MnSiSb$_2$ (P3m1) | PET-OMat-S (machine-learned potential) | unit cell volume 115.3 Å³ | number of formula units Z 1